[PBEsol] Co2InAg3Ru4 (Amm2): energy of formation = 0.28 eV per atom
[r2SCAN] SrLaZnRuO6 (F-43m): energy of formation = -2.34 eV per atom
[r2SCAN] ScNi2Zn3 (P6/mmm): energy of formation = -0.36 eV per atom
[HSE06] Li2HgBr2I2 (P1): energy of formation = -1.14 eV per atom